Calculated properties

At the AMSET without the carriers' screening of phonons (r2SCAN's bands fitted to HSE06's, with spin-orbit coupling) level, BeAl2S4 in I-42m, no. 121 shows a mobility of holes at 600 K by AMSET of 2 cm²/(V s), a peak power factor with holes at 600 K by AMSET of 9.2 μW/(cm K²), a Seebeck coefficient with 10¹⁹ holes per cm³ at 600 K by AMSET of 607 μV/K, a peak figure of merit with holes at 600 K for an assumed lattice of 0.45, a mobility of holes at 600 K by AMSET along the second-best axis of 2 cm²/(V s) and a rate at which polar phonons scatter holes in the pure crystal at 600 K of 304.9 per ps.